Computed values

Calculations on Hf$_{2}$Pd$_{3}$Au$_{3}$ (space group R32, no. 155) with r2SCAN yield an electrons per atom (filled shells, Hf 5d) of 3.0, a band centre from the Fermi level (filled shells, Hf 5d) of -2.81 eV, an electrons per atom (filled shells, Pd 4d) of 9.3, a band centre from the Fermi level (filled shells, Pd 4d) of -2.92 eV, an electrons per atom (filled shells, Au 5d) of 9.6 and a band centre from the Fermi level (filled shells, Au 5d) of -4.97 eV.

With r2SCAN, we obtain for NiCu8Sn3 (space group Cmcm) a density of 9.22 g/cm³, an energy above competing phases of 50 meV/atom, a cohesive energy of 3.79 eV/atom and a states at Fermi level of 0.33 per eV per atom.

Calculations on SrMg$_{2}$GeSi (space group I4mm, no. 107) with r2SCAN yield a states at the Fermi level per eV per atom of its element (Sr 4d) of 0.25, a states at the Fermi level per eV per atom of its element (Ge 4s) of 0.040, a states at the Fermi level per eV per atom of its element (Ge 4p) of 0.27 and a states at the Fermi level per eV per atom of its element (Si 3p) of 0.26.

With HSE06, we obtain for Bi2Cu2HfO4Se2 (space group I4/mmm) a calculated band gap of 1.22 eV.